Computed values

1. NbCoB<sub>2</sub> (No. 62): GGA-PBE unit cell volume (16 atoms) 154.6 Å³